First-principles data

formula  symmetry  system  theory  remark  result
SnZrSr2O6  Fm-3m  -  HSE  -  calculated Eg^dir 5.88 eV; calculated energy gap including spin-orbit interaction 5.88 eV; calculated lowest direct bandgap including spin-orbit interaction 5.88 eV
CuMgAs  P4/nmm  As interstitial, in the growth that favours it most  r2SCAN with HSE06 band edges  further charges may be stable  formation energy for EF in the middle of the band gap 3.12 eV